Simulation summary

- SiO2 (silica) (#82): PBEsol+D3(BJ) unit-cell volume (24 atoms) 373.1 Å³, volume per atom 15.55 Å³